Simulation summary

Compound & Space group & Theory & Result \\
\hline
Mg3Zn5O8 & P3m1, #156 & PBEsol & cell volume V 189.8 Å³; number of formula units Z 1; volume per atom 11.86 Å³ \\
Cu2InBS4 & I-4, #82 & HSE06 & unit cell volume 283.2 Å³; number of formula units Z 2; volume per atom 17.70 Å³ \\
RbCdAs & P213, #198 & r2SCAN & volume of the unit cell 386.4 Å³; number of formula units Z 4; volume per atom 32.20 Å³ \\
Y8InS4 & I4/m, #87 & r2SCAN & unit cell volume (26 atoms) 662.7 Å³ \\
CaBiTiNbO6 & R3 & r2SCAN & volume of the unit cell (hexagonal axes) 363.6 Å³; number of atoms in the cell 30; volume per atom 12.12 Å³ \\
Sr4SnO6 & R-3c & r2SCAN & volume of the conventional unit cell (hexagonal axes, Z = 6) 1021 Å³ \\
Li2Mg(CO3)2 & C2/m & r2SCAN & unit cell volume (22 atoms) 212.3 Å³ \\
Pd4Au2Cu5 & C2/m & EAM (force field) & unit cell volume (22 atoms) 307.1 Å³ \\
Cd2MnSn2 & Imma, #74 & PBE & unit cell volume 478.4 Å³; number of formula units Z 4 \\
Cu3AlO6 & R-3m, #166 & r2SCAN & cell volume V (hexagonal axes, 30 atoms) 390.9 Å³; volume per atom 13.03 Å³ \\
Na2In3Br5 & C2/m & PET-MAD-S 1.6 (machine-learned potential) & volume of the unit cell (20 atoms) 643.0 Å³ \\
InGaN2 & P-4m2 & GFN1-xTB (tight binding) & cell volume (4 atoms) 59.33 Å³ \\